First-principles data

According to DFT-r2SCAN, FePt2Au (R-3m) has a conventional cell volume (hexagonal axes, Z = 3) of 183.2 Å³ and a volume per atom of 15.27 Å³.

According to DFT-r2SCAN, FeGa2Al6 (P-1) has a volume of the conventional unit cell of 139.9 Å³ and a number of formula units Z of 1.

According to DFT-r2SCAN, tetragonal Co4CuAl5 (P4/mmm, tetragonal) has a volume of the conventional unit cell (Z = 1) of 115.7 Å³.

At the DFT-r2SCAN level, delafossite PdRhO2 shows a unit cell volume (hexagonal axes) of 144.4 Å³ and a number of formula units Z of 3.